{"compound": "La3Sn4", "space_group": "Cmcm", "method": "r²SCAN", "remark": "metallic, and in good metals electrons carry most of the heat", "ratio of bulk modulus to shear modulus": 1.71, "compressional wave velocity [km/s]": 3.87, "transverse speed of sound [km/s]": 2.22, "mean acoustic wave velocity [km/s]": 2.46, "TD [K]": 232, "κph,min [W m⁻¹ K⁻¹]": 0.46}
{"compound": "Ga₂Ni₄La₂Sr", "space_group": "C2/m, #12", "method": "r²SCAN", "remark": "metallic, and in good metals electrons carry most of the heat", "ratio of bulk modulus to shear modulus": 3.20, "compressional wave velocity [km/s]": 4.00, "transverse speed of sound [km/s]": 1.88, "mean acoustic wave velocity [km/s]": 2.11, "TD [K]": 232, "κph,min [W m⁻¹ K⁻¹]": 0.59}
{"compound": "IrTiYO₆", "space_group": "C2/c, #15", "method": "r²SCAN", "ratio of bulk modulus to shear modulus": 2.59, "compressional wave velocity [km/s]": 6.26, "transverse speed of sound [km/s]": 3.16, "mean acoustic wave velocity [km/s]": 3.55, "TD [K]": 458, "κph,min [W m⁻¹ K⁻¹]": 1.3}
{"compound": "V₂Se₉", "space_group": "C2/c, #15", "method": "r2SCAN+rVV10", "ratio of bulk modulus to shear modulus": 2.37, "compressional wave velocity [km/s]": 2.49, "transverse speed of sound [km/s]": 1.29, "mean acoustic wave velocity [km/s]": 1.45, "TD [K]": 148, "κph,min [W m⁻¹ K⁻¹]": 0.33}
{"compound": "IrCaBa₂O₆", "space_group": "Fm3̄m, #225", "method": "r²SCAN", "ratio of bulk modulus to shear modulus": 1.81, "compressional wave velocity [km/s]": 5.57, "transverse speed of sound [km/s]": 3.14, "mean acoustic wave velocity [km/s]": 3.49, "TD [K]": 425, "κph,min [W m⁻¹ K⁻¹]": 1.1}
{"compound": "CH₃NdO₇S", "space_group": "P4₁, #76", "method": "r2SCAN+rVV10", "ratio of bulk modulus to shear modulus": 1.72, "compressional wave velocity [km/s]": 4.72, "transverse speed of sound [km/s]": 2.70, "mean acoustic wave velocity [km/s]": 3.00, "TD [K]": 408, "κph,min [W m⁻¹ K⁻¹]": 1.2}
{"compound": "CaP₅", "space_group": "P2₁/m, #11", "method": "r²SCAN", "remark": "metallic, and in good metals electrons carry most of the heat", "ratio of bulk modulus to shear modulus": 1.50, "compressional wave velocity [km/s]": 5.59, "transverse speed of sound [km/s]": 3.32, "mean acoustic wave velocity [km/s]": 3.68, "TD [K]": 399, "κph,min [W m⁻¹ K⁻¹]": 0.90}
{"compound": "SnCuPr", "space_group": "P6₃/mmc, #194", "method": "r²SCAN", "remark": "metallic, and in good metals electrons carry most of the heat", "ratio of bulk modulus to shear modulus": 1.60, "compressional wave velocity [km/s]": 4.29, "transverse speed of sound [km/s]": 2.50, "mean acoustic wave velocity [km/s]": 2.78, "TD [K]": 286, "κph,min [W m⁻¹ K⁻¹]": 0.62}
{"compound": "alpha-SnSe", "space_group": "Pnma", "method": "r2SCAN+rVV10", "ratio of bulk modulus to shear modulus": 1.57, "compressional wave velocity [km/s]": 3.06, "transverse speed of sound [km/s]": 1.80, "mean acoustic wave velocity [km/s]": 1.99, "TD [K]": 197, "κph,min [W m⁻¹ K⁻¹]": 0.41, "experimental value": "longitudinal speed of sound 2717 m/s (α), transverse speed of sound 1250 m/s (ultrasonic pulse echo), Debye temperature 141 K (from elastic constants, ultrasonic pulse echo)"}
{"compound": "Ba₃SbO₆", "space_group": "P2₁/c, #14", "method": "r²SCAN", "ratio of bulk modulus to shear modulus": 3.17, "compressional wave velocity [km/s]": 4.68, "transverse speed of sound [km/s]": 2.20, "mean acoustic wave velocity [km/s]": 2.48, "TD [K]": 284, "κph,min [W m⁻¹ K⁻¹]": 0.75}
{"compound": "Pr₃Si₂S₈Br", "space_group": "C2/c, #15", "method": "r²SCAN", "ratio of bulk modulus to shear modulus": 2.49, "compressional wave velocity [km/s]": 4.43, "transverse speed of sound [km/s]": 2.27, "mean acoustic wave velocity [km/s]": 2.54, "TD [K]": 262, "κph,min [W m⁻¹ K⁻¹]": 0.60}
{"compound": "Mn₃N", "space_group": "Amm2, #38", "method": "r²SCAN", "remark": "metallic, and in good metals electrons carry most of the heat", "ratio of bulk modulus to shear modulus": 1.16, "compressional wave velocity [km/s]": 5.95, "transverse speed of sound [km/s]": 3.77, "mean acoustic wave velocity [km/s]": 4.14, "TD [K]": 539, "κph,min [W m⁻¹ K⁻¹]": 1.4}
{"compound": "Pd₁₂VY₃", "space_group": "P4/mmm, #123", "method": "r²SCAN", "remark": "metallic, and in good metals electrons carry most of the heat", "ratio of bulk modulus to shear modulus": 2.30, "compressional wave velocity [km/s]": 4.78, "transverse speed of sound [km/s]": 2.51, "mean acoustic wave velocity [km/s]": 2.81, "TD [K]": 328, "κph,min [W m⁻¹ K⁻¹]": 0.84}
{"compound": "ZnPt₂Ba₆", "space_group": "P3̄1m, #162", "method": "r²SCAN", "remark": "metallic, and in good metals electrons carry most of the heat", "ratio of bulk modulus to shear modulus": 2.10, "compressional wave velocity [km/s]": 2.41, "transverse speed of sound [km/s]": 1.30, "mean acoustic wave velocity [km/s]": 1.45, "TD [K]": 120, "κph,min [W m⁻¹ K⁻¹]": 0.21}
{"compound": "Ni2RuInB", "space_group": "P4/mmm", "method": "r²SCAN", "remark": "metallic, and in good metals electrons carry most of the heat", "ratio of bulk modulus to shear modulus": 2.13, "compressional wave velocity [km/s]": 5.95, "transverse speed of sound [km/s]": 3.19, "mean acoustic wave velocity [km/s]": 3.57, "TD [K]": 459, "κph,min [W m⁻¹ K⁻¹]": 1.3}
{"compound": "K3Pt2O4", "space_group": "Cmcm", "method": "r²SCAN", "ratio of bulk modulus to shear modulus": 2.44, "compressional wave velocity [km/s]": 3.40, "transverse speed of sound [km/s]": 1.75, "mean acoustic wave velocity [km/s]": 1.96, "TD [K]": 222, "κph,min [W m⁻¹ K⁻¹]": 0.56}
{"compound": "FeAlO(PO4)", "space_group": "P21/c", "method": "r2SCAN+U", "ratio of bulk modulus to shear modulus": 2.26, "compressional wave velocity [km/s]": 6.78, "transverse speed of sound [km/s]": 3.57, "mean acoustic wave velocity [km/s]": 4.00, "TD [K]": 509, "κph,min [W m⁻¹ K⁻¹]": 1.4}
{"compound": "Mn₃YSi₂", "space_group": "C2/m, #12", "method": "r²SCAN", "remark": "metallic, and in good metals electrons carry most of the heat", "ratio of bulk modulus to shear modulus": 1.40, "compressional wave velocity [km/s]": 5.42, "transverse speed of sound [km/s]": 3.27, "mean acoustic wave velocity [km/s]": 3.62, "TD [K]": 425, "κph,min [W m⁻¹ K⁻¹]": 1.0}
{"compound": "CdZnSe2", "space_group": "R3m", "method": "r2SCAN+rVV10", "ratio of bulk modulus to shear modulus": 2.95, "compressional wave velocity [km/s]": 3.95, "transverse speed of sound [km/s]": 1.91, "mean acoustic wave velocity [km/s]": 2.14, "TD [K]": 217, "κph,min [W m⁻¹ K⁻¹]": 0.50}
{"compound": "PtRuCrMo", "space_group": "Pmmm, #47", "method": "r²SCAN", "remark": "metallic, and in good metals electrons carry most of the heat", "ratio of bulk modulus to shear modulus": 1.79, "compressional wave velocity [km/s]": 5.70, "transverse speed of sound [km/s]": 3.22, "mean acoustic wave velocity [km/s]": 3.58, "TD [K]": 440, "κph,min [W m⁻¹ K⁻¹]": 1.1}
{"compound": "GaIr₂Ti₃", "space_group": "P4/mmm, #123", "method": "r²SCAN", "remark": "metallic, and in good metals electrons carry most of the heat", "ratio of bulk modulus to shear modulus": 1.96, "compressional wave velocity [km/s]": 5.15, "transverse speed of sound [km/s]": 2.84, "mean acoustic wave velocity [km/s]": 3.16, "TD [K]": 379, "κph,min [W m⁻¹ K⁻¹]": 0.97}
{"compound": "ZnCd₃O₄", "space_group": "Pmn2₁, #31", "method": "r²SCAN", "ratio of bulk modulus to shear modulus": 5.59, "compressional wave velocity [km/s]": 4.73, "transverse speed of sound [km/s]": 1.80, "mean acoustic wave velocity [km/s]": 2.04, "TD [K]": 246, "κph,min [W m⁻¹ K⁻¹]": 0.76}
{"compound": "perovskite NaSbO3", "space_group": "Pnma", "method": "r²SCAN", "ratio of bulk modulus to shear modulus": 1.40, "compressional wave velocity [km/s]": 7.18, "transverse speed of sound [km/s]": 4.34, "mean acoustic wave velocity [km/s]": 4.80, "TD [K]": 637, "κph,min [W m⁻¹ K⁻¹]": 1.8}
{"compound": "MnV4S8", "space_group": "P63/mmc", "method": "r²SCAN", "ratio of bulk modulus to shear modulus": 1.29, "compressional wave velocity [km/s]": 5.61, "transverse speed of sound [km/s]": 3.46, "mean acoustic wave velocity [km/s]": 3.82, "TD [K]": 441, "κph,min [W m⁻¹ K⁻¹]": 1.0}